Simulation summary

## film of Ni2Si on Si(111), with segregated B
r²SCAN with HSE06 band edges results
remark: this method failed its lab check
Schottky barrier Φ_n: 0.91 eV
Schottky barrier Φ_p: 0.21 eV

## Imma BaAg2(011) on I-4 Cu2ZnGeTe4(100)
r²SCAN+rVV10 with HSE06 band edges results
remark: this method failed a lab check: a barrier's change between two metals on one substrate
Schottky barrier Φ_n: 0.249 eV
Schottky barrier Φ_p: 0.140 eV

## Re(0001) on ZnO(10−10) (wurtzite type)
r²SCAN+rVV10 with HSE06 band edges results
Schottky barrier Φ_n: -0.04 eV

## InGaP2 with an amorphous ZrO2 overlayer
r²SCAN with hybrid band edges results
remark: a learned potential made the glass; this method failed its lab check
conduction band offset (ZrO2 relative to InGaP2): 1.268 eV
valence band offset (hole barrier): 2.438 eV

## RuAl on c-BN(110)
r²SCAN with HSE06 band edges results
remark: this method failed its lab check
Schottky barrier Φ_n: 3.15 eV
Schottky barrier Φ_p: 2.64 eV

## NbP(001) [I4_1md]/GaBO3(10-14) [R-3c]
r²SCAN+rVV10 with HSE06 band edges results
remark: this method failed a lab check: a barrier's change between two metals on one substrate
Schottky barrier Φ_n: 2.25 eV
Schottky barrier Φ_p: 4.06 eV

## LaMg3(110) [Fm-3m]/CaCl2(010) [Pnnm]
r²SCAN+rVV10 with HSE06 band edges results
remark: this method failed a lab check: a barrier's change between two metals on one substrate
Schottky barrier Φ_n: 2.24 eV
Schottky barrier Φ_p: 4.80 eV

## PdHg(101) [P4/mmm]/PtP2(100) [Pa-3]
r²SCAN+rVV10 with HSE06 band edges results
remark: this method failed a lab check: a barrier's change between two metals on one substrate
Schottky barrier Φ_n: 0.97 eV
Schottky barrier Φ_p: 0.79 eV

## Ir(100) contact to 1L GaS
r²SCAN+rVV10 with HSE06 band edges results
remark: the sheet didn't stay whole; this method failed a lab check: a barrier's change between two contacts, against spectra
Schottky barrier Φ_n: 1.17 eV
Schottky barrier Φ_p: 2.10 eV

## Tc(0001) [P6_3/mmc]/ZnWO4(010) [P2/c]
r²SCAN+rVV10 with HSE06 band edges results
remark: this method failed a lab check: a barrier's change between two metals on one substrate
Schottky barrier Φ_n: 0.39 eV
Schottky barrier Φ_p: 3.95 eV

## GaN with an amorphous Sc0.8Ga0.2O1.5 overlayer
r²SCAN with hybrid band edges results
remark: a learned potential made the glass; this method failed a lab check: barrier for electrons
conduction band offset (Sc0.8Ga0.2O1.5 relative to GaN): 1.533 eV

## film of Au on InAlAs2(110)
r²SCAN with HSE06 band edges results
remark: this method failed a lab check: a barrier's change between two contacts on one III–V crystal; this method failed a lab check: a barrier's change between two nitrides or other such compounds on Si or Ge
Schottky barrier Φ_n: 0.76 eV
Schottky barrier Φ_p: 0.60 eV